When monoclinic Au5Pt in C2/m is calculated with DFT-PBEsol, the unit cell volume (Z = 2) is 199.3 Å³.